ZnGa₂SnAs₂P₂ (C2, No. 5) by r2SCAN => electronic permittivity by r2SCAN 11.02
IrBO₃ (R-3c, No. 167) by r2SCAN => electronic permittivity by r2SCAN 6.04
NH₄In₄IBr₄ (P-4, No. 81) by r2SCAN => electronic permittivity by r2SCAN 6.12
NaInW₂O₈ (P2/c, No. 13) by r2SCAN => electronic permittivity by r2SCAN 4.00
HfO₂ (Pbcn, No. 60) by r2SCAN => electronic permittivity by r2SCAN 4.38; vs measured: HfO2 (phase not stated): electronic permittivity 4 (from refractive index squared)